First-principles data

Compound	Functional	E_binding [eV]
threefold vacancy in HfO2, 4.9 nm on 3.38 nm of SiO2	HSE06	0.000